Simulation summary

Task: estimate the r²SCAN result for Co4PdZr (F-43m).
Answer: ρ 9.14 g/cc

Q: What does r²SCAN+rVV10 give for Pb4S4SeSr (I4/m)?
A: The ρ is 6.90 g/cc, the energy relative to the most stable decomposition products is 17 meV/atom and the cohesive energy is 3.96 eV/atom.